First-principles data

Hf2Li [I4/mmm, tetragonal] was studied in RPBE, where its unit cell volume equals 129.2 Å³ and its number of atoms in the cell equals 6.
Within r2SCAN+rVV10, TiSnS3 [P-31m, trigonal] is found to have a unit cell volume (Z = 2) of 285.2 Å³.
Within MACE-MPA-0+D3(BJ) (machine-learned potential), CdI2-type VI2 [P-3m1] is found to have a unit cell volume of 97.31 Å³ and a number of atoms in the cell of 3.
Within r2SCAN+rVV10, Ba4Pd2Bi5 [P2/m, monoclinic] is found to have a unit cell volume of 378.6 Å³ and a number of formula units Z of 1.
CSi9 [Cm, monoclinic] was studied in PET-OMat-S (machine-learned potential), where its unit cell volume equals 359.9 Å³ and its number of formula units Z equals 2.
Ti4S2Se5Te [P3m1, trigonal] was studied in DFT-LDA, where its unit cell volume (12 atoms) equals 236.4 Å³.
Within HSE06 hybrid DFT, CsCuI2 [P4/nmm, tetragonal] is found to have a unit cell volume (8 atoms) of 317.7 Å³.
Sr2TeBr2 [P-3m1] was studied in r2SCAN meta-GGA, where its unit cell volume (Z = 1) equals 185.5 Å³.
Within TM, K2PdH2 [I4/mmm, tetragonal] is found to have a unit cell volume (10 atoms) of 199.0 Å³ and a volume per atom of 19.90 Å³.
Within SevenNet-l3i5 (machine-learned potential), O3-NaTiO2 is found to have a unit cell volume (hexagonal axes, 12 atoms) of 130.9 Å³.
MgSnPSb [I212121] was studied in DFT-LDA, where its unit cell volume equals 450.6 Å³ and its number of atoms in the cell equals 16.
Within r2SCAN meta-GGA, β-tripotassium hexafluoroaluminate [I4/m, tetragonal] is found to have a unit cell volume of 1508 Å³ and a number of atoms in the cell of 100.